## LaTlSe₂ in #166
MACE-MPA-0 (machine-learned potential) results
unit cell volume (hexagonal axes, 12 atoms): 396.8 Å³

## C₉H₅ClINO in #14
r²SCAN+rVV10 results
unit cell volume (Z = 4): 942.5 Å³

## InGaSe2 in Pm
PET-OMat-S+D3(BJ) (machine-learned potential) results
unit cell volume: 432.7 Å³
number of formula units Z: 4
volume per atom: 27.05 Å³

## Pd(BF₄)F in #15
r²SCAN+rVV10 results
unit cell volume: 346.9 Å³
number of atoms in the cell: 28
volume per atom: 12.39 Å³

## RuSi15C16 in Cm
r²SCAN results
unit cell volume (Z = 2): 672.0 Å³

## InGeBi in Cm
BEEF-vdW results
unit cell volume (6 atoms): 167.6 Å³
volume per atom: 27.93 Å³

## Sc₃AlN₄ in #166
GGA-PBEsol results
unit cell volume (hexagonal axes): 250.5 Å³
number of formula units Z: 3
volume per atom: 10.44 Å³

## GdBi₆Ge₅SbTe₁₄ in #8
r²SCAN+rVV10 results
unit cell volume: 1719 Å³
number of atoms in the cell: 54

## Y₂Ni₈GaAl in #65
GGA-PBEsol results
unit cell volume: 326.7 Å³
number of formula units Z: 2

## (C6H4O2)(Cl2) in P-1
r²SCAN+D4 results
unit cell volume: 198.1 Å³
number of atoms in the cell: 14
volume per atom: 14.15 Å³

## AlHfZrNbO₈ in #82
SevenNet-l3i5 (machine-learned potential) results
unit cell volume (24 atoms): 261.5 Å³
volume per atom: 10.89 Å³

## wurtzite AlP
PET-MAD-S 1.6+D3(BJ) (machine-learned potential) results
unit cell volume: 81.26 Å³
number of formula units Z: 2